Calculated properties

compound; symmetry; method; volume of the conventional unit cell [Å³]; number of formula units Z
orthorhombic CsRbAu2; Amm2; r²SCAN; 305.4; 2